orthorhombic lead(II) oxide, Tl substituting for Pb (Tl(Pb)), in the growth limit that most favours this defect | r2SCAN+rVV10 with HSE06 band edges | formation energy with Fermi level in mid gap: 0.26 eV